{"formula": "CuAu4Al2", "sg": "R-3m", "xc": "r²SCAN", "convex hull distance ΔE_hull [meV atom⁻¹]": 0.0, "cohesive energy of the solid [eV per atom]": 3.83, "density of states at the Fermi level [per eV per atom]": 0.23, "Sommerfeld parameter γ from the bare DOS at EF [mJ/(mol K²)]": 3.85, "ρ [g/cc]": 13.06, "heat of formation with spin-orbit effects included [eV per atom]": -0.309}
{"formula": "CePaO4", "sg": "I41/amd", "xc": "r²SCAN", "convex hull distance ΔE_hull [meV atom⁻¹]": 21, "cohesive energy of the solid [eV per atom]": 7.57, "density of states at the Fermi level [per eV per atom]": 0.32, "Sommerfeld parameter γ from the bare DOS at EF [mJ/(mol K²)]": 4.50, "ρ [g/cc]": 8.79, "heat of formation with spin-orbit effects included [eV per atom]": -3.962}
{"formula": "ScMnGa", "sg": "P63/mmc", "xc": "r²SCAN", "convex hull distance ΔE_hull [meV atom⁻¹]": 39, "cohesive energy of the solid [eV per atom]": 3.82, "density of states at the Fermi level [per eV per atom]": 0.65, "Sommerfeld parameter γ from the bare DOS at EF [mJ/(mol K²)]": 4.59, "ρ [g/cc]": 5.32}
{"formula": "Zr3MnPd12", "sg": "P4/mmm", "xc": "r²SCAN", "convex hull distance ΔE_hull [meV atom⁻¹]": 0.0, "cohesive energy of the solid [eV per atom]": 5.09, "density of states at the Fermi level [per eV per atom]": 0.18, "Sommerfeld parameter γ from the bare DOS at EF [mJ/(mol K²)]": 6.9, "ρ [g/cc]": 10.59}
{"formula": "HfZrBiAs", "sg": "P-3m1", "xc": "r²SCAN", "convex hull distance ΔE_hull [meV atom⁻¹]": 1, "cohesive energy of the solid [eV per atom]": 5.15, "density of states at the Fermi level [per eV per atom]": 0.26, "Sommerfeld parameter γ from the bare DOS at EF [mJ/(mol K²)]": 2.44, "ρ [g/cc]": 10.1, "heat of formation with spin-orbit effects included [eV per atom]": -0.838}
{"formula": "LaIrCuGe2", "sg": "I-4m2", "xc": "r²SCAN", "convex hull distance ΔE_hull [meV atom⁻¹]": 97, "cohesive energy of the solid [eV per atom]": 5.18, "density of states at the Fermi level [per eV per atom]": 0.61, "Sommerfeld parameter γ from the bare DOS at EF [mJ/(mol K²)]": 7.20, "ρ [g/cc]": 9.65, "heat of formation with spin-orbit effects included [eV per atom]": -0.640}
{"formula": "Y3Sn5Bi2", "sg": "Cmmm", "xc": "r2SCAN+rVV10", "convex hull distance ΔE_hull [meV atom⁻¹]": 93, "cohesive energy of the solid [eV per atom]": 4.12, "density of states at the Fermi level [per eV per atom]": 0.42, "Sommerfeld parameter γ from the bare DOS at EF [mJ/(mol K²)]": 9.8, "ρ [g/cc]": 7.90, "heat of formation with spin-orbit effects included [eV per atom]": -0.563}
{"formula": "lead diselenide (PbSe2)", "sg": "I4/mcm", "xc": "r2SCAN+rVV10", "convex hull distance ΔE_hull [meV atom⁻¹]": 30, "cohesive energy of the solid [eV per atom]": 3.25, "density of states at the Fermi level [per eV per atom]": 0.012, "Sommerfeld parameter γ from the bare DOS at EF [mJ/(mol K²)]": 0.09, "ρ [g/cc]": 7.56, "heat of formation with spin-orbit effects included [eV per atom]": -0.344}
{"formula": "Tb2Rh3Sn5", "sg": "Cmc21", "xc": "r²SCAN", "remark": "4f levels left out", "convex hull distance ΔE_hull [meV atom⁻¹]": 0.0, "density of states at the Fermi level [per eV per atom]": 0.40, "Sommerfeld parameter γ from the bare DOS at EF [mJ/(mol K²)]": 9.3, "ρ [g/cc]": 9.64, "heat of formation with spin-orbit effects included [eV per atom]": -0.762}
{"formula": "Ca2Co2GeN", "sg": "Immm", "xc": "r²SCAN", "convex hull distance ΔE_hull [meV atom⁻¹]": 40, "cohesive energy of the solid [eV per atom]": 4.28, "density of states at the Fermi level [per eV per atom]": 0.24, "Sommerfeld parameter γ from the bare DOS at EF [mJ/(mol K²)]": 3.36, "ρ [g/cc]": 4.57}
{"formula": "CeCuSb2", "sg": "P4/nmm", "xc": "r²SCAN", "convex hull distance ΔE_hull [meV atom⁻¹]": 0.0, "cohesive energy of the solid [eV per atom]": 4.02, "density of states at the Fermi level [per eV per atom]": 0.48, "Sommerfeld parameter γ from the bare DOS at EF [mJ/(mol K²)]": 4.52, "ρ [g/cc]": 7.65, "heat of formation with spin-orbit effects included [eV per atom]": -0.779}
{"formula": "Fe7Ga3", "sg": "C2/m", "xc": "r²SCAN", "convex hull distance ΔE_hull [meV atom⁻¹]": 18, "cohesive energy of the solid [eV per atom]": 4.22, "density of states at the Fermi level [per eV per atom]": 0.42, "Sommerfeld parameter γ from the bare DOS at EF [mJ/(mol K²)]": 9.8, "ρ [g/cc]": 8.06}
{"formula": "MoPd", "sg": "Pmma", "xc": "r²SCAN", "convex hull distance ΔE_hull [meV atom⁻¹]": 73, "cohesive energy of the solid [eV per atom]": 4.85, "density of states at the Fermi level [per eV per atom]": 0.75, "Sommerfeld parameter γ from the bare DOS at EF [mJ/(mol K²)]": 3.56, "ρ [g/cc]": 11.22}
{"formula": "Nb4SiBi2", "sg": "I4/mcm", "xc": "r²SCAN", "convex hull distance ΔE_hull [meV atom⁻¹]": 0.0, "cohesive energy of the solid [eV per atom]": 5.31, "density of states at the Fermi level [per eV per atom]": 0.60, "Sommerfeld parameter γ from the bare DOS at EF [mJ/(mol K²)]": 9.94, "ρ [g/cc]": 9.70, "heat of formation with spin-orbit effects included [eV per atom]": -0.293}
{"formula": "Nb2RhSi2", "sg": "P4/mbm", "xc": "r²SCAN", "convex hull distance ΔE_hull [meV atom⁻¹]": 94, "cohesive energy of the solid [eV per atom]": 6.25, "density of states at the Fermi level [per eV per atom]": 0.61, "Sommerfeld parameter γ from the bare DOS at EF [mJ/(mol K²)]": 7.15, "ρ [g/cc]": 7.68}
{"formula": "V3Rh4Ge", "sg": "P21", "xc": "r²SCAN", "convex hull distance ΔE_hull [meV atom⁻¹]": 32, "cohesive energy of the solid [eV per atom]": 5.43, "density of states at the Fermi level [per eV per atom]": 0.32, "Sommerfeld parameter γ from the bare DOS at EF [mJ/(mol K²)]": 6.08, "ρ [g/cc]": 9.67}
{"formula": "Ir2B3", "sg": "P63/mmc", "xc": "r²SCAN", "convex hull distance ΔE_hull [meV atom⁻¹]": 64, "cohesive energy of the solid [eV per atom]": 6.71, "density of states at the Fermi level [per eV per atom]": 0.21, "Sommerfeld parameter γ from the bare DOS at EF [mJ/(mol K²)]": 2.50, "ρ [g/cc]": 13.63, "heat of formation with spin-orbit effects included [eV per atom]": -0.135}
{"formula": "La2Mn2Co15", "sg": "R-3m", "xc": "r²SCAN", "convex hull distance ΔE_hull [meV atom⁻¹]": 40, "cohesive energy of the solid [eV per atom]": 4.51, "density of states at the Fermi level [per eV per atom]": 0.59, "Sommerfeld parameter γ from the bare DOS at EF [mJ/(mol K²)]": 26.4, "ρ [g/cc]": 8.27}
{"formula": "Dy2CoGe2", "sg": "C2/m", "xc": "r²SCAN", "convex hull distance ΔE_hull [meV atom⁻¹]": 10, "density of states at the Fermi level [per eV per atom]": 0.47, "Sommerfeld parameter γ from the bare DOS at EF [mJ/(mol K²)]": 5.50, "ρ [g/cc]": 8.96, "total magnetic moment without the 4f contribution [μB per formula unit]": 0.00}
{"formula": "DyMoC2", "sg": "Pnma", "xc": "r²SCAN", "convex hull distance ΔE_hull [meV atom⁻¹]": 21, "density of states at the Fermi level [per eV per atom]": 0.34, "Sommerfeld parameter γ from the bare DOS at EF [mJ/(mol K²)]": 3.16, "ρ [g/cc]": 9.05}
{"formula": "NiRhZn6", "sg": "Fmmm", "xc": "r²SCAN", "convex hull distance ΔE_hull [meV atom⁻¹]": 97, "cohesive energy of the solid [eV per atom]": 2.56, "density of states at the Fermi level [per eV per atom]": 0.34, "Sommerfeld parameter γ from the bare DOS at EF [mJ/(mol K²)]": 6.40, "ρ [g/cc]": 8.70}
{"formula": "YPd2Ga4", "sg": "Pnma", "xc": "r²SCAN", "convex hull distance ΔE_hull [meV atom⁻¹]": 11, "cohesive energy of the solid [eV per atom]": 4.09, "density of states at the Fermi level [per eV per atom]": 0.33, "Sommerfeld parameter γ from the bare DOS at EF [mJ/(mol K²)]": 5.53, "ρ [g/cc]": 7.97}
{"formula": "Y3IrIn3Si2", "sg": "P-62m", "xc": "r²SCAN", "convex hull distance ΔE_hull [meV atom⁻¹]": 59, "cohesive energy of the solid [eV per atom]": 4.77, "density of states at the Fermi level [per eV per atom]": 0.22, "Sommerfeld parameter γ from the bare DOS at EF [mJ/(mol K²)]": 4.77, "ρ [g/cc]": 7.35, "heat of formation with spin-orbit effects included [eV per atom]": -0.765}
{"formula": "CuPtCl5", "sg": "C2/c", "xc": "r2SCAN+rVV10", "convex hull distance ΔE_hull [meV atom⁻¹]": 67, "cohesive energy of the solid [eV per atom]": 3.05, "density of states at the Fermi level [per eV per atom]": 0.60, "Sommerfeld parameter γ from the bare DOS at EF [mJ/(mol K²)]": 9.80, "ρ [g/cc]": 4.50, "heat of formation with spin-orbit effects included [eV per atom]": -0.653}
{"formula": "TiNb5Mo6", "sg": "Immm", "xc": "r²SCAN", "convex hull distance ΔE_hull [meV atom⁻¹]": 17, "cohesive energy of the solid [eV per atom]": 6.00, "density of states at the Fermi level [per eV per atom]": 0.75, "Sommerfeld parameter γ from the bare DOS at EF [mJ/(mol K²)]": 21.2, "ρ [g/cc]": 9.12}
{"formula": "YSc2SiC", "sg": "P4/mmm", "xc": "r²SCAN", "convex hull distance ΔE_hull [meV atom⁻¹]": 102, "cohesive energy of the solid [eV per atom]": 5.58, "density of states at the Fermi level [per eV per atom]": 0.46, "Sommerfeld parameter γ from the bare DOS at EF [mJ/(mol K²)]": 5.35, "ρ [g/cc]": 3.84}
{"formula": "Y3Sc3NiTe2", "sg": "P-62m", "xc": "r²SCAN", "convex hull distance ΔE_hull [meV atom⁻¹]": 10, "cohesive energy of the solid [eV per atom]": 4.55, "density of states at the Fermi level [per eV per atom]": 1.05, "Sommerfeld parameter γ from the bare DOS at EF [mJ/(mol K²)]": 22.23, "ρ [g/cc]": 5.44, "heat of formation with spin-orbit effects included [eV per atom]": -0.808}
{"formula": "Au6Zn2Al", "sg": "C2/m", "xc": "r²SCAN", "convex hull distance ΔE_hull [meV atom⁻¹]": 22, "cohesive energy of the solid [eV per atom]": 3.21, "density of states at the Fermi level [per eV per atom]": 0.19, "Sommerfeld parameter γ from the bare DOS at EF [mJ/(mol K²)]": 4.14, "ρ [g/cc]": 15.04, "heat of formation with spin-orbit effects included [eV per atom]": -0.217}
{"formula": "Ca2Ni16Zn", "sg": "R3m", "xc": "r²SCAN", "convex hull distance ΔE_hull [meV atom⁻¹]": 11, "cohesive energy of the solid [eV per atom]": 4.28, "density of states at the Fermi level [per eV per atom]": 0.96, "Sommerfeld parameter γ from the bare DOS at EF [mJ/(mol K²)]": 42.9, "ρ [g/cc]": 7.61}
{"formula": "Sc3PtSn3", "sg": "C2/m", "xc": "r²SCAN", "convex hull distance ΔE_hull [meV atom⁻¹]": 76, "cohesive energy of the solid [eV per atom]": 4.73, "density of states at the Fermi level [per eV per atom]": 0.54, "Sommerfeld parameter γ from the bare DOS at EF [mJ/(mol K²)]": 8.96, "ρ [g/cc]": 7.33, "heat of formation with spin-orbit effects included [eV per atom]": -0.791}
{"formula": "LaZnAl", "sg": "C2/m", "xc": "r²SCAN", "convex hull distance ΔE_hull [meV atom⁻¹]": 2, "cohesive energy of the solid [eV per atom]": 3.48, "density of states at the Fermi level [per eV per atom]": 0.36, "Sommerfeld parameter γ from the bare DOS at EF [mJ/(mol K²)]": 2.52, "ρ [g/cc]": 5.55}
{"formula": "Hf2TiRh4As4", "sg": "Pm", "xc": "r²SCAN", "convex hull distance ΔE_hull [meV atom⁻¹]": 87, "cohesive energy of the solid [eV per atom]": 5.48, "density of states at the Fermi level [per eV per atom]": 0.70, "Sommerfeld parameter γ from the bare DOS at EF [mJ/(mol K²)]": 18.1, "ρ [g/cc]": 10.03, "heat of formation with spin-orbit effects included [eV per atom]": -0.873}